Sm3Cu3Sb4 [I-43d] (at 300 K) was studied in r2SCAN, where its median speed (heat carriers) equals 2.3 km/s.

Within r2SCAN, Sc6AsP5 [C2/m] is found to have a bulk modulus of 101 GPa.

Within r2SCAN, Sr2Pt4Ga3Sb [P-4m2] is found to have a field gradient Vzz (Sr) of 1.47 ×10²¹ V/m², a field gradient's asymmetry (Sr) of 0.94, a quadrupole coupling size (Sr) of 10.8 MHz, a highest NQR line (Sr) of 1.66 MHz, a field gradient Vzz (Sb) of -11.8 ×10²¹ V/m² and a field gradient's asymmetry (Sb) of 0.00.

Y5Mg [P4/mmm] was studied in r2SCAN, where its reflectance (450 nm) equals 49 %, its reflectance (550 nm) equals 50 %, its reflectance (633 nm) equals 50 % and its reflectance (650 nm) equals 51 %.

Within r2SCAN, Ni3GaSi5 [P3m1] is found to have a net moment of 0.00 μB/atom.

Within PBEsol, Cd5SSe3Te [R3m] (-1.2% uniaxial strain along [11-20]) is found to have a volume of 28.4 Å³/atom.

Within r²SCAN with HSE06 band edges, Al-site Si in Al4SnO7 [Pmn2_1] (4b (0.12, 0.17, 0)) is found to have a zero phonon line (hole capture at charge 0) of 3.85 eV, a relaxation energy (hole capture at charge 0) of 1.09 eV, a mean phonon energy (hole capture at charge 0) of 55 meV, a lower bound on the Huang Rhys factor (hole capture at charge 0) of 19.7, a classical barrier to nonradiative capture (hole capture at charge 0) of 1.75 eV and an emission peak if radiative (hole capture at charge 0) of 2.76 eV.

Within r2SCAN, YAgInSn [Pmmm] is found to have a states at the Fermi level of 0.31 per eV per atom.

Within r²SCAN+rVV10 with HSE06 band edges, Zn-site Li in ordered Cd0.5Zn0.5Se [P-4m2] (under the most favorable growth conditions for the defect) is found to have a formation energy with Fermi level in mid gap of 0.14 eV.

TaCoGa5 [P4/mmm] was studied in r2SCAN, where its quadrupole coupling size (Co) equals 11.7 MHz and its highest NQR line (Co) equals 2.50 MHz.

LaY2BiTe2 [C2/m] was studied in PET-OMAD-S (machine-learned potential), where its bulk modulus equals 61 GPa.

Y6AsS5 [C2/m] was studied in r2SCAN, where its computed band gap equals 0.00 eV.